compound	symmetry	system	method	result
orthorhombic ordered Cd0.6Zn0.4S0.8Te0.2	#44	-	Stillinger-Weber (force field)	elastic-constant Debye temperature TD 303.0 K
monoclinic ZrS3	#11	(101) facet, S termination above ZrS, S and S	r²SCAN+rVV10	γ_surf 0.46 J/m²